Simulation summary

Q: What does revPBE give for Fe2(SeO3)3 (space group P63/m) (remark: in its own antiferromagnetic order)?
A: The magnetization M is 0.00 Bohr magnetons per atom.

Task: estimate the DFT (LDA) result for tetragonal Co$_{3}$Mn$_{4}$Pt (space group #123).
Answer: magnetization M 2.04 Bohr magnetons per atom

Q: What does DFT (r2SCAN) give for tetragonal CN$_{2}$Zn (space group #122)?
A: The magnetization M is 0.00 Bohr magnetons per atom.

Q: What does DFT (r2SCAN) give for trigonal B$_{3}$HfMg$_{2}$ (space group #164)?
A: The magnetization M is 0.00 Bohr magnetons per atom.

Q: What does r2SCAN+U+rVV10 give for LiTlFe2Br8 (space group C2/m)?
A: The magnetization M is 0.00 Bohr magnetons per atom.

Task: estimate the DFT (r2SCAN) result for tetragonal La$_{3}$N$_{8}$Ti$_{4}$ (space group #139).
Answer: magnetization M 0.00 Bohr magnetons per atom

Task: estimate the HSE06+D3 result for rhombohedral B$_{2}$MgO$_{6}$Si (space group #148).
Answer: magnetization M 0.00 Bohr magnetons per atom

Task: estimate the r2SCAN+U result for monoclinic Cl$_{8}$KLiPu$_{2}$ (space group #10).
Answer: magnetization M 0.00 Bohr magnetons per atom

Q: What does optB86b-vdW give for rhombohedral Sn$_{2}$Te$_{3}$ (space group #166)?
A: The magnetization M is 0.00 Bohr magnetons per atom.

Q: What does DFT-PBEsol give for hexagonal As$_{2}$Mg$_{6}$Mn (space group #189) (-1.5% uniaxial strain along [0001])?
A: The magnetization M is 0.40 Bohr magnetons per atom.

Q: What does DFT-PBEsol give for the (100) surface of Mg4NiO5 (space group C2/m) (12.8 Å film)?
A: The magnetization M is 0.21 Bohr magnetons per atom.

Q: What does DFT (r2SCAN) give for orthorhombic Ag$_{2}$Y$_{3}$ (space group #55)?
A: The magnetization M is 0.00 Bohr magnetons per atom.

Q: What does r2SCAN+U give for rhombohedral CoCr$_{2}$O$_{6}$Ti (space group #146)?
A: The magnetization M is 0.30 Bohr magnetons per atom.

Q: What does DFT (r2SCAN) give for Nb4Mn3Fe (space group Pmmm)?
A: The magnetization M is 0.00 Bohr magnetons per atom.

Task: estimate the DFT (r2SCAN) result for hexagonal Ca$_{2}$Pt$_{6}$Si (space group #194).
Answer: magnetization M 0.00 Bohr magnetons per atom

Task: estimate the r2SCAN+U result for Fe3AsO6 (space group Cm).
Answer: magnetization M 0.00 Bohr magnetons per atom

Task: estimate the r2SCAN+rVV10 result for tetragonal Fe$_{4}$S$_{3}$ (space group #139).
Answer: magnetization M 0.00 Bohr magnetons per atom

Q: What does DFT (r2SCAN) give for tetragonal Ni$_{2}$Pt$_{9}$Zn (space group #123)?
A: The magnetization M is 0.00 Bohr magnetons per atom.

Task: estimate the r2SCANh result for BiMnO3 (space group C2/c).
Answer: magnetization M 0.80 Bohr magnetons per atom
Experiment gives BiMnO3 (C2/c) a saturation moment per atom of 0.72 μB (monoclinic perovskite).

Task: estimate the r2SCAN+rVV10 result for monoclinic MnNi$_{3}$Te$_{8}$ (space group #12).
Answer: magnetization M 0.00 Bohr magnetons per atom

Task: estimate the DFT (r2SCAN) result for Sc6MgSb2 (space group P-62m).
Answer: magnetization M 0.00 Bohr magnetons per atom

Task: estimate the hybrid DFT (HSE06) result for orthorhombic O$_{4}$PbSr$_{3}$ (space group #42).
Answer: magnetization M 0.00 Bohr magnetons per atom

Q: What does r2SCAN+rVV10 give for tetragonal ClI$_{5}$PaRb$_{2}$ (space group #107)?
A: The magnetization M is 0.00 Bohr magnetons per atom.

Q: What does DFT-PBEsol give for a (001) film of Co2Ag2Cu (about 11 Å thick (on the ordered crystal's own axes), with Ni for the outermost Ag)?
A: The magnetization M is 0.82 Bohr magnetons per atom.

Task: estimate the r2SCAN+rVV10 result for Eu4BiI5 (space group C2/m).
Answer: magnetization M 0.00 Bohr magnetons per atom

Q: What does r2SCAN+rVV10 give for B2 BaSe?
A: The magnetization M is 0.00 Bohr magnetons per atom.

Q: What does r2SCAN+rVV10 give for Tl3Bi2UTe6 (space group C2/m)?
A: The magnetization M is 0.00 Bohr magnetons per atom.

Task: estimate the DFT (r2SCAN) result for cubic Co$_{6}$InZr$_{12}$ (space group #204).
Answer: magnetization M 0.00 Bohr magnetons per atom

Q: What does MS0 give for rhombohedral IrO$_{12}$RuSr$_{8}$ (space group #148)?
A: The magnetization M is 0.14 Bohr magnetons per atom.

Q: What does r2SCAN+rVV10 give for rhombohedral CrS$_{4}$Se$_{2}$Ta$_{2}$ (space group #160)?
A: The magnetization M is 0.00 Bohr magnetons per atom.

Task: estimate the r2SCAN+U result for orthorhombic In$_{2}$MoO$_{8}$U (space group #65).
Answer: magnetization M 0.00 Bohr magnetons per atom

Q: What does DFT (r2SCAN) give for ThMn12-type Fe$_{12}$Zr (space group #139)?
A: The magnetization M is 2.31 Bohr magnetons per atom.